Computed values

r2SCAN+rVV10 run on orthorhombic ZnAl2SiP4 (space group P222_1) finished: net magnetic moment per formula unit = 0.00 μB
r2SCAN+rVV10 run on tetragonal MgGa2SiP4 (space group I-42m) finished: net magnetic moment per formula unit = 0.00 μB
r2SCAN run on orthorhombic MgAlBO4 (space group Pnma) finished: net magnetic moment per formula unit = 0.00 μB
HSE06+D3 run on rhombohedral YNbOTe2 (space group R-3m) finished: magnetic moment = 0.00 μB per formula unit